Computed values

Within r²SCAN+rVV10, monoclinic Mg₃VN₂Se₂ (P2₁/c, monoclinic) is found to have a formation energy from the elements of -1.2 eV/atom. tetragonal K₃Mn₂Cl₇ (I4/mmm, tetragonal) was studied in r²SCAN+U+rVV10, where its valence-band separation Ev1 − Ev2 within the VBM spin channel equals 0.00 eV. SnGe7 (P-43m) was studied in r²SCAN, where its wavelength of the dip in R(λ) equals 490 nm and its reflectivity at the dip wavelength equals 42 %. When BaNb2O6 (orthorhombic) is measured, the density is 5.44 g/cm³ (298 K). Within r²SCAN, orthorhombic BaNb₂O₆ (Pbcn, orthorhombic) is found to have a density of 5.25 g/cc, a decomposition energy (negative if stable) of 33 meV atom⁻¹ and an atomization energy per atom of 6.64 eV/atom. monoclinic Ca₂Ir₂Zn₃Ga (Cm, monoclinic) was studied in r²SCAN, where its shear modulus equals 26.0 GPa, its modulus of elasticity in tension equals 67.5 GPa, its negative ratio of transverse to axial strain equals 0.30, its density equals 7.98 g/cc, its bulk modulus B equals 50.8 GPa and its universal anisotropy factor AU equals 1.7. Within r²SCAN+rVV10, monoclinic K₆Au₂I₃Cl (C2/m, monoclinic) is found to have a Cl 3p electron count per atom (filled states) of 5.8 and a band center ε_3p − E_VBM of occupied Cl states of -1.99 eV. The (10-10) surface of NbAg2 (P6/mmm) was studied in r²SCAN, where its surface energy per unit area equals 1.8 J m-2. Fm-3m LaP(100) on Fm-3m NdN(100) was studied in r²SCAN+rVV10 with HSE06 band edges (remark: 4f levels left out), where its hole barrier from the film into the substrate equals 0.55 eV and its electron barrier from the substrate into the film equals 0.13 eV. Within HSE, an InGaP₂(112) [zincblende (110)]/ZnSiAs₂(110) heterostructure, coincidence cell 3 (remark: not checked against measurements) is found to have a hole barrier from the film into the substrate of -0.23 eV and an electron barrier from the substrate into the film of -0.13 eV. Within r²SCAN, Na2Mg2IO6 (C2/m) is found to have a m(I) of 0.11 Bohr magnetons. Within r²SCAN, monoclinic AgRhS₂ (P2₁/m, monoclinic) is found to have an elastic tensor component C11 of 139 GPa, an elastic tensor component C12 of 56.5 GPa, an elastic tensor component C13 of 71.7 GPa, an elastic tensor component C22 of 139 GPa, an elastic tensor component C23 of 70.6 GPa and an elastic tensor component C33 of 249 GPa. Within r²SCAN+rVV10, triclinic C₁₀H₁₈CaO₅ (P1̄, triclinic) is found to have a shear modulus of 9.8 GPa, a modulus of elasticity in tension of 25.8 GPa, a negative ratio of transverse to axial strain of 0.32, a density of 1.49 g/cc, a bulk modulus B of 12.0 GPa and a universal anisotropy factor AU of 20. triclinic C₁₂H₁₁I₂N₂ORh (P1̄, triclinic) was studied in r²SCAN+rVV10, where its N 2p electron count per atom (filled states) equals 3.4, its band center ε_2p − E_VBM of occupied N states equals -5.52 eV, its H 1s electron count per atom (filled states) equals 0.6, its band center ε_1s − E_VBM of occupied H states equals -5.88 eV, its Rh 4d electron count per atom (filled states) equals 7.7 and its band center ε_4d − E_VBM of occupied Rh states equals -2.79 eV. Within r²SCAN+rVV10, monoclinic Bi₃ScS₆ (P2₁/m, monoclinic) is found to have a valence-band hole effective mass at an angle of 18° to the reciprocal axis a* of 0.93 m_e, a mh* along b of 1.2 m_e and a hole effective mass mh* at 18° from [001] of 1.7 m_e. orthorhombic Pd₅Hg₃ (Cmmm, orthorhombic) was studied in r²SCAN, where its formation energy from the elements equals -0.2 eV/atom. ZrTaV4 (Pmma) was studied in GGA-PBEsol, where its unit-cell edge length a equals 5.019 Å, its cell length b equals 5.069 Å, its c lattice constant equals 7.195 Å, its density equals 8.634 g/cc and its mean NN distance equals 2.622 Å. Ca4RuO6 (R-3c) (at 300 K) was studied in r²SCAN, where its frequency at which the normalised accumulated lattice thermal conductivity reaches 50% equals 80 cm⁻¹ and its frequency at which the normalised accumulated lattice thermal conductivity reaches 90% equals 244 cm⁻¹. Within r²SCAN, tetragonal Nb₂Ir₂InBi (I4̄2d, tetragonal) is found to have a shear modulus of 63.9 GPa, a modulus of elasticity in tension of 171 GPa, a negative ratio of transverse to axial strain of 0.33, a density of 12.1 g/cc, a bulk modulus B of 172 GPa and a universal anisotropy factor AU of 0.00. Within r²SCAN+rVV10 shifted to the HSE06 gap, Rb2NaCaBr5 (Cmc21) is found to have a zero-frequency electronic refractive index of 1.69, a high-frequency dielectric constant ε∞ of 2.86, a 589 nm refractive index of 1.72, a static electronic birefringence of 0.015, a birefringence at 589 nm of 0.016 and an Abbe number of 36. NdPt₂(100)/tetragonal GeO₂(100) was studied in r²SCAN+rVV10, where its smallest cross-interface atomic separation equals 2.29 Å and its interface dipole (ID) equals -3.75 eV. ZrOs (Pm-3m) was studied in r²SCAN, where its Zr 4d contribution to N(EF) in states per eV per Zr atom equals 0.16 and its Os 5d contribution to N(EF) in states per eV per Os atom equals 0.11. Within r²SCAN+rVV10 with HSE06 band edges, a Se antisite on the Sn site (Se(Sn)) in monoclinic Al₄SnSe₇ (Pc, monoclinic) (at the defect's most favorable μ limit) is found to have a defect formation energy of the +2 charge state for EF at the valence band edge of 0.96 eV, a defect formation energy of the +1 charge state for EF at the valence band edge of 1.28 eV, a defect formation energy of the 0 charge state for EF at the valence band edge of 1.90 eV, a defect formation energy of the -1 charge state for EF at the valence band edge of 3.33 eV, a defect formation energy of the -2 charge state for EF at the valence band edge of 4.78 eV and a defect formation energy of the -3 charge state for EF at the valence band edge of 7.52 eV. Cs3BaGe2Br9 (P-3m1) was studied in r²SCAN+rVV10, where its electric field gradient (EFG) Vzz at barium nuclei equals -3.73 ×10²¹ V/m², its quadrupole asymmetry parameter for barium equals 0.00, its abs(CQ) for Ba equals 21.3 MHz, its highest nuclear quadrupole resonance frequency of barium equals 10.6 MHz, its electric field gradient (EFG) Vzz at germanium nuclei equals -0.094 ×10²¹ V/m² and its quadrupole asymmetry parameter for germanium equals 0.00. Within r²SCAN+rVV10, amorphous Si77Zn23 oxide (remark: a learned potential made the glass; the cells have voids) is found to have a ⟨Z*⟩ of O of -1.64 e, a ⟨Z*⟩ of Si of 3.20 e and a ⟨Z*⟩ of Zn of 1.91 e.